DFT results

According to r2SCAN meta-GGA, Sc2SnS (space group R3m) has a mean Bader charge (Sc) of 1.47 e, a mean Bader charge (Sn) of -1.22 e and a mean Bader charge (S) of -1.72 e. According to HSEsol, InAl6Sb3As4 (space group C2/m) (under 2 GPa) has a density of states within about 0.4 eV of the Fermi level of 0.274 states/eV per atom. At the r2SCAN meta-GGA level, Sc6As3Se2S (space group C2/m) shows an absorption of a small sphere in water (400 to 700 nm) of 12 μm²/μm³ and an absorption of a small sphere in water (700 to 1350 nm) of 18 μm²/μm³. According to r2SCAN with HSE06 band edges, the Be–3C-SiC(001) interface (remark: this method failed its lab check) has an electron barrier of 0.01 eV and a hole barrier of 2.21 eV. At the a dielectric-dependent hybrid with spin–orbit coupling level, the interface of SrSnO3 with SrZrO3 grown on Sr0.5Ca0.5HfO3(001) shows a hole barrier from the first layer into the second of -0.137 eV, a calculated first layer's gap of 4.326 eV and a calculated second layer's gap of 5.876 eV. At the r2SCAN meta-GGA level, Sc3Zn3C (space group Fd-3m) shows an electrons per atom (filled shells, Sc 3d) of 1.9, a band centre from the Fermi level (filled shells, Sc 3d) of -1.86 eV, an electrons per atom (filled shells, Zn 3d) of 9.9, a band centre from the Fermi level (filled shells, Zn 3d) of -7.25 eV, an electrons per atom (filled shells, C 2p) of 3.6 and a band centre from the Fermi level (filled shells, C 2p) of -2.45 eV. According to r2SCAN+U, FeVO4·H2O (space group P-1) has a mean on site force constant (Fe) of 235 N/m, a mean on site force constant (V) of 769 N/m, a mean on site force constant (O) of 309 N/m and a mean on site force constant (H) of 265 N/m. According to r2SCAN meta-GGA, LaCoP (space group P6_3/mmc) has an elastic constant (C11) of 179 GPa, an elastic constant (C12) of 96.3 GPa, an elastic constant (C13) of 67.5 GPa, an elastic constant (C33) of 158 GPa and an elastic constant (C44) of 47.8 GPa. According to r2SCAN meta-GGA, Y2Co2In2C (space group C2/m) has an elastic constant (C44) of 65.7 GPa, an elastic constant (C55) of 41.6 GPa, an elastic constant (C66) of 37.5 GPa, an elastic constant (C15) of 3.3 GPa, an elastic constant (C25) of 6.7 GPa and an elastic constant (C35) of -2.1 GPa. According to r2SCAN meta-GGA, Ti2MoAu (space group P4/mmm) has a resistivity times mean free path along worst axis of 12.0 ×10⁻¹⁶ Ω m². According to r2SCAN meta-GGA, Nb2Ni2Au (space group P4/mbm) has a plasma frequency of 3.30 eV, a rms Fermi velocity of 2.96 ×10⁵ m/s, a resistivity times mean free path of 14.2 ×10⁻¹⁶ Ω m², a lowest plasma frequency of 2.65 eV, a highest plasma frequency of 4.33 eV and a resistivity times mean free path along best axis of 8.34 ×10⁻¹⁶ Ω m². According to rVV10, LiHSe (space group P-1) (constrained to the InHSe lattice) has a calculated band gap of 1.32 eV. At the r2SCAN meta-GGA level, Sr3Pd3Ga8 (space group C2/m) shows an absorption of a small sphere in water (400 to 700 nm) of 18 μm²/μm³ and an absorption of a small sphere in water (700 to 1350 nm) of 4.2 μm²/μm³. According to r2SCAN+rVV10, C15H13Br4NO4 (space group P-1) has a volume of 11.7 Å³/atom. At the r2SCAN meta-GGA level, Ca2ZnIn (space group P4/mmm) shows a nearest neighbours (Ca–Zn) of 3.17 Å and a nearest neighbours (Ca–In) of 3.33 Å. According to r2SCAN meta-GGA, TiIrGa5 (space group P4/mmm) has a nearest neighbours (Ir–Ga) of 2.51 Å, a nearest neighbours (Ga–Ga) of 2.79 Å and a nearest neighbours (Ti–Ga) of 2.79 Å.